Computed values

At the HSE06+D3 level, PrRu4P12 (Im-3) shows a cell volume V (Z = 2) of 499.8 Å³. At the r²SCAN+rVV10 level, rubidium hexafluoroarsenate(V) (RbAsF6) (R-3, No. 148) shows a cell volume V (hexagonal axes, 24 atoms) of 343.2 Å³. According to DFT-HSE06, In2Mo3O12 (Pbcn) has a cell volume V (68 atoms) of 1281 Å³ and a volume per atom of 18.84 Å³. According to DFT-PBEsol, Pd3S2Sn2 (R-3m, No. 166) has a cell volume V (hexagonal axes) of 395.3 Å³ and a number of formula units Z of 3.